Calculated properties

Al2 Ba1 Mg2 N4 (Cm); r2SCAN meta-GGA; field gradient Vzz (Ba): 5.23 ×10²¹ V/m²; field gradient's asymmetry (Ba): 0.46; quadrupole coupling size (Ba): 29.8 MHz; highest NQR line (Ba): 15.4 MHz
Cu1 P2 Zr6 (P-62m); r2SCAN meta-GGA; field gradient Vzz (Cu): 1.75 ×10²¹ V/m²; field gradient's asymmetry (Cu): 0.00; quadrupole coupling size (Cu): 9.31 MHz; highest NQR line (Cu): 4.66 MHz; field gradient Vzz (P): 0.47 ×10²¹ V/m²; field gradient's asymmetry (P): 0.00
B3 Na3 O9 Sc2 (R-3c); r2SCAN meta-GGA; field gradient Vzz (Na): -1.50 ×10²¹ V/m²; field gradient's asymmetry (Na): 0.83; quadrupole coupling size (Na): 3.78 MHz; highest NQR line (Na): 2.10 MHz; field gradient Vzz (Sc): 1.23 ×10²¹ V/m²; field gradient's asymmetry (Sc): 0.00
Ti2Ni4Cu3 (P-3m1); r2SCAN meta-GGA; field gradient Vzz (Ti): 1.17 ×10²¹ V/m²; field gradient's asymmetry (Ti): 0.00; quadrupole coupling size (Ti): 7.01 MHz; highest NQR line (Ti): 1.50 MHz
C4H8Cl2O (C2/c); r²SCAN+rVV10; field gradient Vzz (O): -17.9 ×10²¹ V/m²; field gradient's asymmetry (O): 0.26; quadrupole coupling size (O): 11.1 MHz; highest NQR line (O): 3.28 MHz
Au1 Ga1 Ti2 (P4/mmm); r2SCAN meta-GGA; field gradient Vzz (Ti): 1.49 ×10²¹ V/m²; field gradient's asymmetry (Ti): 0.00; quadrupole coupling size (Ti): 8.89 MHz; highest NQR line (Ti): 1.91 MHz; field gradient Vzz (Ga): -8.76 ×10²¹ V/m²; field gradient's asymmetry (Ga): 0.00
Hf3 Rh2 Zn3 (P-62m); r2SCAN meta-GGA; field gradient Vzz (Zn): -4.22 ×10²¹ V/m²; field gradient's asymmetry (Zn): 0.70; quadrupole coupling size (Zn): 12.4 MHz; highest NQR line (Zn): 3.46 MHz
Al2 Ba1 Sb4 Sr2 (C2/m); r²SCAN+rVV10; field gradient Vzz (Ba): 6.55 ×10²¹ V/m²; field gradient's asymmetry (Ba): 0.26; quadrupole coupling size (Ba): 37.4 MHz; highest NQR line (Ba): 18.9 MHz; field gradient Vzz (Sr): 1.85 ×10²¹ V/m²; field gradient's asymmetry (Sr): 0.38
Ga3 La2 Pd2 (C2/m); r2SCAN meta-GGA; field gradient Vzz (La): 12.4 ×10²¹ V/m²; field gradient's asymmetry (La): 0.70; quadrupole coupling size (La): 61.6 MHz; highest NQR line (La): 12.5 MHz; field gradient Vzz (Pd): 8.28 ×10²¹ V/m²; field gradient's asymmetry (Pd): 0.76
Fe(BC4N4)2·2H2O (I-42d); r²SCAN+rVV10; field gradient Vzz (Fe): 15.5 ×10²¹ V/m²; field gradient's asymmetry (Fe): 0.00; field gradient Vzz (B): 0.114 ×10²¹ V/m²; field gradient's asymmetry (B): 0.66; quadrupole coupling size (B): 0.112 MHz; highest NQR line (B): 0.060 MHz
Cl4 Cs2 F2 Np1 (I4/mmm); r²SCAN+U; field gradient Vzz (Cs): -2.14 ×10²¹ V/m²; field gradient's asymmetry (Cs): 0.00; quadrupole coupling size (Cs): 0.178 MHz; highest NQR line (Cs): 0.038 MHz; field gradient Vzz (Cl): 3.07 ×10²¹ V/m²; field gradient's asymmetry (Cl): 0.32
Cu4 La3 Mg4 (Immm); r2SCAN meta-GGA; field gradient Vzz (Mg): -0.77 ×10²¹ V/m²; field gradient's asymmetry (Mg): 0.99; quadrupole coupling size (Mg): 3.71 MHz; highest NQR line (Mg): 0.984 MHz
MnGa (I4/mmm); r2SCAN meta-GGA; field gradient Vzz (Mn): -1.38 ×10²¹ V/m²; field gradient's asymmetry (Mn): 0.00; quadrupole coupling size (Mn): 11.0 MHz; highest NQR line (Mn): 3.30 MHz; field gradient Vzz (Ga): -7.00 ×10²¹ V/m²; field gradient's asymmetry (Ga): 0.00
Au1 Ba1 Se1 Te2 Y1 (Cmcm); r²SCAN+rVV10; field gradient Vzz (Ba): 0.53 ×10²¹ V/m²; field gradient's asymmetry (Ba): 0.31; quadrupole coupling size (Ba): 3.00 MHz; highest NQR line (Ba): 1.53 MHz; field gradient Vzz (Y): -1.89 ×10²¹ V/m²; field gradient's asymmetry (Y): 0.86
K4 O4 Pb1 (P-1); r2SCAN meta-GGA; field gradient Vzz (Pb): -7.78 ×10²¹ V/m²; field gradient's asymmetry (Pb): 0.46
Nb6 Rh1 Sb1 (Pm-3); r2SCAN meta-GGA; field gradient Vzz (Nb): -8.01 ×10²¹ V/m²; field gradient's asymmetry (Nb): 0.45; quadrupole coupling size (Nb): 62.0 MHz; highest NQR line (Nb): 10.2 MHz; field gradient Vzz (Rh): 0.00 ×10²¹ V/m²; field gradient Vzz (Sb): 0.00 ×10²¹ V/m²
Pu1 S4 Sn1 Tl2 (P2/m); r²SCAN+rVV10; field gradient Vzz (Sn): -1.22 ×10²¹ V/m²; field gradient's asymmetry (Sn): 0.69
C12H11I2N2ORh (P-1); r²SCAN+rVV10; field gradient Vzz (Rh): 6.76 ×10²¹ V/m²; field gradient's asymmetry (Rh): 0.10; field gradient Vzz (O): -0.97 ×10²¹ V/m²; field gradient's asymmetry (O): 0.57; quadrupole coupling size (O): 0.601 MHz; highest NQR line (O): 0.171 MHz
La3 Rh8 Sr1 (R3m); r2SCAN meta-GGA; field gradient Vzz (Sr): -0.22 ×10²¹ V/m²; field gradient's asymmetry (Sr): 0.00; quadrupole coupling size (Sr): 1.62 MHz; highest NQR line (Sr): 0.270 MHz
A15 Cr3Ir; r2SCAN meta-GGA; field gradient Vzz (Cr): 3.11 ×10²¹ V/m²; field gradient's asymmetry (Cr): 0.00; quadrupole coupling size (Cr): 11.3 MHz; highest NQR line (Cr): 5.63 MHz
Ba3 Ca1 O9 Te2 (P-3m1); r2SCAN meta-GGA; field gradient Vzz (Ca): 0.22 ×10²¹ V/m²; field gradient's asymmetry (Ca): 0.00; quadrupole coupling size (Ca): 0.219 MHz; highest NQR line (Ca): 0.047 MHz; field gradient Vzz (Te): -14.4 ×10²¹ V/m²; field gradient's asymmetry (Te): 0.00
potassium hexachloromanganate(II) (Im-3m); r²SCAN+U+rVV10; field gradient Vzz (K): -2.15 ×10²¹ V/m²; field gradient's asymmetry (K): 0.00; quadrupole coupling size (K): 3.14 MHz; highest NQR line (K): 1.57 MHz; field gradient Vzz (Mn): 0.00 ×10²¹ V/m²; field gradient Vzz (Cl): 3.47 ×10²¹ V/m²
Co2 Pd1 Se6 (C2/m); r²SCAN+rVV10; field gradient Vzz (Co): 3.01 ×10²¹ V/m²; field gradient's asymmetry (Co): 0.35; quadrupole coupling size (Co): 30.5 MHz; highest NQR line (Co): 6.46 MHz
ordered AgBiSe0.5S1.5 (Imm2); r2SCAN meta-GGA; field gradient Vzz (Se): 13.9 ×10²¹ V/m²; field gradient's asymmetry (Se): 0.19